DFT results

According to DFT-PBE, IrMn [P4/mmm] has a total magnetic moment per formula unit of 0.00 μB.

At the r²SCAN+rVV10 level, silver bismuth sulphide [P4/mmm] shows a net magnetic moment of 0.00 μB/formula unit.